Calculated properties

## Be3CdS3Se [Pmm2, #25]
r2SCAN results
theoretical density: 3.722 g cm⁻³
average distance from each atom to its closest neighbor: 2.200 Å
unit-cell parameter a: 3.622 Å
b lattice parameter: 3.623 Å
unit cell dimension c: 10.70 Å
mean distance d_avg of the 4 nearest atoms from the Be site: 2.176 Å

## La4CuAg2In [R-3m]
r2SCAN results
theoretical density: 7.145 g cm⁻³
average distance from each atom to its closest neighbor: 3.173 Å
unit-cell parameter a: 5.401 Å
unit cell dimension c: 26.21 Å
mean distance d_avg of the 8 nearest atoms from the Cu site: 3.193 Å

## Zr4PS5 [C2/m]
r2SCAN results
theoretical density: 4.36 g cm⁻³
ΔE vs. competing phases: 25 meV/atom
atomization energy per atom: 5.85 eV per atom
electronic DOS g(E_F): 0.39 per eV per atom

## In9Rh4La11 [Cmmm, #65]
r2SCAN results
theoretical density: 7.39 g cm⁻³
ΔE vs. competing phases: -27 meV/atom
atomization energy per atom: 4.36 eV per atom
electronic DOS g(E_F): 0.70 per eV per atom

## Ba2NdN2 [R-3m]
r2SCAN+rVV10 results
theoretical density: 5.66 g cm⁻³
ΔE vs. competing phases: 40 meV/atom
electronic DOS g(E_F): 0.40 per eV per atom

## ZnPt3O7 [P63]
r2SCAN results
theoretical density: 9.70 g cm⁻³
atomization energy per atom: 4.24 eV per atom

## Bi3TeSe2 [P-3m1, #164]
HSE06+D3 results
theoretical density: 8.56 g cm⁻³
ΔE vs. competing phases: 2 meV/atom

## Hf2NiN2 [P-3m1, #164]
r2SCAN results
theoretical density: 10.33 g cm⁻³
ΔE vs. competing phases: 532 meV/atom
atomization energy per atom: 6.42 eV per atom
electronic DOS g(E_F): 0.32 per eV per atom

## Zr5HfN5 [C2/m, #12]
PBEsol results
theoretical density: 8.31 g cm⁻³
ΔE vs. competing phases: 9 meV/atom
electronic DOS g(E_F): 0.40 per eV per atom

## ordered BeZn1.5Cd0.5Se1.5S0.5Te [P1, #1]
r2SCAN results
theoretical density: 5.139 g cm⁻³
average distance from each atom to its closest neighbor: 2.344 Å
unit-cell parameter a: 6.932 Å
b lattice parameter: 6.955 Å
unit cell dimension c: 6.959 Å
average distance from Se to its 4 nearest neighbors: 2.440 Å

## RuMnF5 [P-1, #2]
r2SCAN+U results
theoretical density: 4.38 g cm⁻³

## 12R-FeLiRb2F6
r2SCAN+U results
theoretical density: 4.05 g cm⁻³
ΔE vs. competing phases: -9 meV/atom

## ordered Cd0.2Zn0.8S [P3m1, #156]
r2SCAN results
theoretical density: 4.29 g cm⁻³
ΔE vs. competing phases: 23 meV/atom
atomization energy per atom: 3.10 eV per atom

## Ti2Se5 [P-1, #2]
r2SCAN+rVV10 results
theoretical density: 5.27 g cm⁻³
ΔE vs. competing phases: 7 meV/atom
atomization energy per atom: 4.45 eV per atom

## HfNiYN3 [C2/m, #12], treated as non-magnetic
r2SCAN results
theoretical density: 8.93 g cm⁻³
atomization energy per atom: 6.27 eV per atom
electronic DOS g(E_F): 0.138 per eV per atom

## LuNi2 Laves phase [Fd-3m]
r2SCAN results
theoretical density: 11.31 g cm⁻³
ΔE vs. competing phases: -30 meV/atom
atomization energy per atom: 5.01 eV per atom
electronic DOS g(E_F): 0.57 per eV per atom

## ZnSrO2 [P4/mmm, #123]
r2SCAN results
theoretical density: 5.57 g cm⁻³
ΔE vs. competing phases: 164 meV/atom
atomization energy per atom: 4.38 eV per atom

## NiMo4Hf9 [P6_3/mmc, #194]
r2SCAN results
theoretical density: 12.43 g cm⁻³
ΔE vs. competing phases: -39 meV/atom
atomization energy per atom: 6.21 eV per atom
electronic DOS g(E_F): 0.86 per eV per atom

## Pd3IrSr2As4 [P-4m2, #115]
r2SCAN results
theoretical density: 8.31 g cm⁻³

## amorphous Si0.6Sr0.4O1.01N0.39
a learned potential results
mass per unit volume: 3.493 g cm⁻³
atomic number density: 68.722 atoms/nm³
average cation coordination number: 5.176

## Rb2AuCuTe2 [P-6m2]
r2SCAN results
theoretical density: 5.807 g cm⁻³
average distance from each atom to its closest neighbor: 3.032 Å
unit-cell parameter a: 4.628 Å
unit cell dimension c: 10.59 Å
mean distance d_avg of the 12 nearest atoms from the Rb site: 3.761 Å

## K2Na2Ta3WO12 [R3m]
r2SCAN results
theoretical density: 7.02 g cm⁻³
ΔE vs. competing phases: 25 meV/atom
atomization energy per atom: 6.23 eV per atom
electronic DOS g(E_F): 0.18 per eV per atom

## Ba2YMoO6 [P21/c]
r2SCAN+U results
theoretical density: 6.19 g cm⁻³

## Li4ZnTeO6 [C2]
r2SCAN results
theoretical density: 4.72 g cm⁻³
ΔE vs. competing phases: -10 meV/atom
atomization energy per atom: 4.13 eV per atom

## amorphous Si77B23 oxide
r2SCAN+rVV10 results
remark: a learned potential made the glass
density (d): 2.151 g cm⁻³
E: 50.506 GPa
average cation coordination number: 3.756
mean bond length: 1.575 Å
formation energy per atom (E_form): -2.872 eV per atom

## SnPd4As [Pnma, #62]
r2SCAN results
theoretical density: 10.55 g cm⁻³
ΔE vs. competing phases: 19 meV/atom
atomization energy per atom: 4.21 eV per atom
electronic DOS g(E_F): 0.29 per eV per atom

## In4RhLa2Ge2 [I4/mmm, #139]
r2SCAN results
theoretical density: 7.460 g cm⁻³
average distance from each atom to its closest neighbor: 2.892 Å
unit-cell parameter a: 4.527 Å
unit cell dimension c: 21.41 Å
mean distance d_avg of the 11 nearest atoms from the In site: 3.102 Å

## amorphous Al2O3-SiO2-La2O3 (molar ratio 60:33.3:6.7)
a learned potential results
mass per unit volume: 3.151 g cm⁻³
atomic number density: 79.856 atoms/nm³
average cation coordination number: 4.546

## ThCa2N2 [R-3m, #166]
r2SCAN+rVV10 results
theoretical density: 5.38 g cm⁻³
ΔE vs. competing phases: 64 meV/atom
atomization energy per atom: 5.37 eV per atom
electronic DOS g(E_F): 0.43 per eV per atom

## PbMo6Se8 [R-3]
r2SCAN results
theoretical density: 7.25 g cm⁻³
ΔE vs. competing phases: 2 meV/atom
atomization energy per atom: 4.40 eV per atom
electronic DOS g(E_F): 0.47 per eV per atom
measured: Pb0.5Mo3Se4 (alloy, rhombohedral, R-3): density 7.44 g/cm³ (calculated from X-ray cell)

## InNi [Cmcm, #63]
r2SCAN results
theoretical density: 9.10 g cm⁻³
atomization energy per atom: 3.58 eV per atom
electronic DOS g(E_F): 0.526 per eV per atom

## RhY3Ge2 [Pnma, #62]
r2SCAN results
theoretical density: 6.18 g cm⁻³
ΔE vs. competing phases: 11 meV/atom
atomization energy per atom: 5.25 eV per atom
electronic DOS g(E_F): 0.39 per eV per atom